DFT results

We ran r2SCAN on CaSc2Cu3 (P4/mmm) and found that its absolute value of the nuclear quadrupole coupling constant of scandium is 7.63 MHz and its Sc NQR frequency ν_NQR (highest line) is 1.63 MHz.
When hexagonal InMn2C (P6_3/mmc) is calculated with r2SCAN, the absolute value of the nuclear quadrupole coupling constant of indium is 266 MHz, the In NQR frequency ν_NQR (highest line) is 44.3 MHz, the C-site Vzz is 0.52 ×10²¹ V/m² and the asymmetry parameter of the electric field gradient at C is 0.00.
When orthorhombic NiMg2Ca (Cmcm) is calculated with r2SCAN, the absolute value of the nuclear quadrupole coupling constant of magnesium is 4.68 MHz, the Mg NQR frequency ν_NQR (highest line) is 1.24 MHz, the Ni-site Vzz is -0.83 ×10²¹ V/m², the asymmetry parameter of the electric field gradient at Ni is 0.90, the absolute value of the nuclear quadrupole coupling constant of nickel is 3.27 MHz and the Ni NQR frequency ν_NQR (highest line) is 1.84 MHz.
We ran r2SCAN+rVV10 on Sr2CaSnN (P4/mmm) and found that its absolute value of the nuclear quadrupole coupling constant of nitrogen is 0.427 MHz and its N NQR frequency ν_NQR (highest line) is 0.320 MHz.
We ran r2SCAN on orthorhombic Zn2Au10Ca (Fmmm) and found that its absolute value of the nuclear quadrupole coupling constant of zinc is 12.9 MHz and its Zn NQR frequency ν_NQR (highest line) is 3.79 MHz.
When Rh3Zn2Ga (P4/mmm) is calculated with r2SCAN, the absolute value of the nuclear quadrupole coupling constant of gallium is 3.96 MHz and the Ga NQR frequency ν_NQR (highest line) is 1.98 MHz.
When Mn3Pt (P63/mmc) is calculated with r2SCAN, the absolute value of the nuclear quadrupole coupling constant of manganese is 12.5 MHz and the Mn NQR frequency ν_NQR (highest line) is 3.51 MHz.
When BaBiO2I (Cmcm) is calculated with r2SCAN, the absolute value of the nuclear quadrupole coupling constant of bismuth is 321 MHz, the Bi NQR frequency ν_NQR (highest line) is 52.5 MHz, the O-site Vzz is 5.72 ×10²¹ V/m², the asymmetry parameter of the electric field gradient at O is 0.78, the absolute value of the nuclear quadrupole coupling constant of oxygen is 3.54 MHz and the O NQR frequency ν_NQR (highest line) is 0.971 MHz.
When monoclinic V2FeBaNa2O8 (C2/m) is calculated with r2SCAN+U, the absolute value of the nuclear quadrupole coupling constant of barium is 105 MHz, the Ba NQR frequency ν_NQR (highest line) is 52.8 MHz, the Fe-site Vzz is 18.4 ×10²¹ V/m², the asymmetry parameter of the electric field gradient at Fe is 0.06, the V-site Vzz is -2.31 ×10²¹ V/m² and the asymmetry parameter of the electric field gradient at V is 0.14.
We ran r2SCAN on hexagonal CoHf6Sb2 (P-62m) and found that its absolute value of the nuclear quadrupole coupling constant of antimony is 33.6 MHz and its Sb NQR frequency ν_NQR (highest line) is 10.1 MHz.
We ran r2SCAN+rVV10 on monoclinic C5H12BrNO (P2_1/m) and found that its absolute value of the nuclear quadrupole coupling constant of nitrogen is 1.31 MHz, its N NQR frequency ν_NQR (highest line) is 0.984 MHz, its Br-site Vzz is 6.28 ×10²¹ V/m², its asymmetry parameter of the electric field gradient at Br is 0.10, its absolute value of the nuclear quadrupole coupling constant of bromine is 46.9 MHz and its Br NQR frequency ν_NQR (highest line) is 23.5 MHz.
We ran r2SCAN on orthorhombic MnTaP (Pnma) and found that its absolute value of the nuclear quadrupole coupling constant of manganese is 15.3 MHz, its Mn NQR frequency ν_NQR (highest line) is 4.44 MHz, its P-site Vzz is 1.34 ×10²¹ V/m² and its asymmetry parameter of the electric field gradient at P is 0.88.
We ran r2SCAN on tetragonal In3MgLa4 (I4/mmm) and found that its absolute value of the nuclear quadrupole coupling constant of magnesium is 0.903 MHz and its Mg NQR frequency ν_NQR (highest line) is 0.271 MHz.
When orthorhombic Pd2NiB (Pmma) is calculated with r2SCAN, the absolute value of the nuclear quadrupole coupling constant of boron is 0.487 MHz and the B NQR frequency ν_NQR (highest line) is 0.272 MHz.
We ran r2SCAN on monoclinic Nb2Ta8Zr (C2/m) and found that its absolute value of the nuclear quadrupole coupling constant of niobium is 8.08 MHz and its Nb NQR frequency ν_NQR (highest line) is 1.34 MHz.
When orthorhombic NpNa2KO5 (Immm) is calculated with r2SCAN, the absolute value of the nuclear quadrupole coupling constant of sodium is 3.40 MHz, the Na NQR frequency ν_NQR (highest line) is 1.85 MHz, the Np-site Vzz is -55.3 ×10²¹ V/m² and the asymmetry parameter of the electric field gradient at Np is 0.00.
We ran r2SCAN+U on tetragonal MnCs2F5 (P4/mmm) and found that its absolute value of the nuclear quadrupole coupling constant of manganese is 43.8 MHz and its Mn NQR frequency ν_NQR (highest line) is 13.1 MHz.
We ran r2SCAN on tetragonal ZrScY2O (P4/mmm) and found that its absolute value of the nuclear quadrupole coupling constant of oxygen is 1.09 MHz and its O NQR frequency ν_NQR (highest line) is 0.328 MHz.
We ran r2SCAN on tetragonal InHfAu2 (P4/mmm) and found that its absolute value of the nuclear quadrupole coupling constant of indium is 66.2 MHz and its In NQR frequency ν_NQR (highest line) is 11.0 MHz.
When Sc4HfN4 (I4/m) is calculated with r2SCAN, the absolute value of the nuclear quadrupole coupling constant of hafnium is 3975 MHz, the Hf NQR frequency ν_NQR (highest line) is 852 MHz, the N-site Vzz is -0.83 ×10²¹ V/m², the asymmetry parameter of the electric field gradient at N is 0.13, the absolute value of the nuclear quadrupole coupling constant of nitrogen is 0.410 MHz and the N NQR frequency ν_NQR (highest line) is 0.321 MHz.
We ran r2SCAN on tetragonal AlPt2TiSr (I-4m2) and found that its absolute value of the nuclear quadrupole coupling constant of titanium is 11.2 MHz, its Ti NQR frequency ν_NQR (highest line) is 2.40 MHz, its Al-site Vzz is 0.73 ×10²¹ V/m², its asymmetry parameter of the electric field gradient at Al is 0.00, its absolute value of the nuclear quadrupole coupling constant of aluminum is 2.59 MHz and its Al NQR frequency ν_NQR (highest line) is 0.778 MHz.
When orthorhombic PtCoMo2 (Pmmm) is calculated with r2SCAN, the absolute value of the nuclear quadrupole coupling constant of cobalt is 9.70 MHz and the Co NQR frequency ν_NQR (highest line) is 1.92 MHz.
We ran r2SCAN on hexagonal VTa2B6 (P6/mmm) and found that its absolute value of the nuclear quadrupole coupling constant of vanadium is 1.51 MHz and its V NQR frequency ν_NQR (highest line) is 0.321 MHz.
We ran r2SCAN+rVV10 on Th2H2TeS2 (R-3m) and found that its absolute value of the nuclear quadrupole coupling constant of hydrogen is 0.030 MHz, its H NQR frequency ν_NQR (highest line) is 0.023 MHz, its Te-site Vzz is 7.07 ×10²¹ V/m², its asymmetry parameter of the electric field gradient at Te is 0.00, its S-site Vzz is 0.70 ×10²¹ V/m² and its asymmetry parameter of the electric field gradient at S is 0.00.
We ran r2SCAN+rVV10 on CsRbPb2Bi2 (Imm2) and found that its absolute value of the nuclear quadrupole coupling constant of rubidium is 0.589 MHz, its Rb NQR frequency ν_NQR (highest line) is 0.300 MHz, its Pb-site Vzz is -43.3 ×10²¹ V/m², its asymmetry parameter of the electric field gradient at Pb is 0.38, its Bi-site Vzz is 59.5 ×10²¹ V/m² and its asymmetry parameter of the electric field gradient at Bi is 0.52.
When monoclinic LiKCN2 (P2/c) is calculated with r2SCAN, the absolute value of the nuclear quadrupole coupling constant of lithium is 0.214 MHz, the Li NQR frequency ν_NQR (highest line) is 0.118 MHz, the C-site Vzz is -3.96 ×10²¹ V/m², the asymmetry parameter of the electric field gradient at C is 0.08, the N-site Vzz is 1.69 ×10²¹ V/m² and the asymmetry parameter of the electric field gradient at N is 0.13.
When monoclinic TcGaCa2O6 (P2_1/c) is calculated with r2SCAN, the absolute value of the nuclear quadrupole coupling constant of gallium is 6.75 MHz, the Ga NQR frequency ν_NQR (highest line) is 3.87 MHz, the Tc-site Vzz is -8.28 ×10²¹ V/m², the asymmetry parameter of the electric field gradient at Tc is 0.84, the absolute value of the nuclear quadrupole coupling constant of technetium is 25.8 MHz and the Tc NQR frequency ν_NQR (highest line) is 4.05 MHz.
We ran r2SCAN+rVV10 on tetragonal SnCs2IBrCl2 (I4mm) and found that its absolute value of the nuclear quadrupole coupling constant of chlorine is 19.4 MHz and its Cl NQR frequency ν_NQR (highest line) is 9.72 MHz.
When rhombohedral PdCo2CsBr8 (R-3) is calculated with r2SCAN+U+rVV10, the absolute value of the nuclear quadrupole coupling constant of cobalt is 13.8 MHz and the Co NQR frequency ν_NQR (highest line) is 2.87 MHz.
We ran r2SCAN on trigonal Cs3LaAs2O8 (P-3m1) and found that its absolute value of the nuclear quadrupole coupling constant of arsenic is 44.4 MHz and its As NQR frequency ν_NQR (highest line) is 22.2 MHz.
We ran r2SCAN on tetragonal GaIn3Au4Ba2 (P-4m2) and found that its absolute value of the nuclear quadrupole coupling constant of gallium is 6.63 MHz and its Ga NQR frequency ν_NQR (highest line) is 3.31 MHz.
We ran r2SCAN on BaAlGeH (P3m1) and found that its absolute value of the nuclear quadrupole coupling constant of aluminum is 2.96 MHz, its Al NQR frequency ν_NQR (highest line) is 0.887 MHz, its Ge-site Vzz is -4.60 ×10²¹ V/m², its asymmetry parameter of the electric field gradient at Ge is 0.00, its absolute value of the nuclear quadrupole coupling constant of germanium is 21.8 MHz and its Ge NQR frequency ν_NQR (highest line) is 3.63 MHz.